compound, symmetry, functional, result
anatase-type SnO2, -, PW91, unit cell volume 177.0 Å³; number of atoms in the cell 12
Br6 Ca1 Pb1 Tl2, R3, GGA-PBEsol, "unit-cell volume (hexagonal axes, 30 atoms) 1072 Å³"
NbAu, P4/mmm, PET-OMat-S (machine-learned potential), volume of the unit cell (Z = 1) 35.50 Å³
La6PTe5, C2/m, r²SCAN+rVV10, conventional cell volume (Z = 2) 785.3 Å³
Ca2 O6 Ru1 Ta1, I4/m, MACE-MPA-0 (machine-learned potential), unit cell volume 245.8 Å³; number of formula units Z 2
scheelite SrWO4, I41/a, CHGNet 0.3.0 (machine-learned potential), cell volume 367.1 Å³; number of formula units Z 4
ordered ZnS0.5Se0.5, Ima2, GGA-PBE, cell volume V (32 atoms) 699.1 Å³; volume per atom 21.85 Å³
CsVN2, Fd-3m, r²SCAN, conventional cell volume 575.3 Å³; number of atoms in the cell 32